compound  space group  method  result
NbMoS4  Pmma  GFN1-xTB (tight binding)  volume of the conventional unit cell (12 atoms) 203.2 Å³; volume per atom 16.94 Å³
PbSn  Pmna  PET-OMAD-S (machine-learned potential)  volume of the conventional unit cell (8 atoms) 303.5 Å³
Sb2B3N5  I-4m2  revTPSS  volume of the conventional unit cell (Z = 2) 186.4 Å³; volume per atom 9.320 Å³
In2GaAlSe6  Cm  PBE+D3(BJ)  volume of the conventional unit cell 533.3 Å³; number of atoms in the cell 20
BPO4  Cc  PBE  volume of the conventional unit cell (Z = 4) 269.3 Å³
rutile HfO2  P42/mnm  SevenNet-l3i5 (machine-learned potential)  volume of the conventional unit cell (6 atoms) 76.34 Å³; volume per atom 12.72 Å³
Cs2Se  Fdd2  HSE06  volume of the conventional unit cell 1184 Å³; number of atoms in the cell 24
Zn4SeS3  P-43m  PBEsol  volume of the conventional unit cell 160.0 Å³; number of formula units Z 1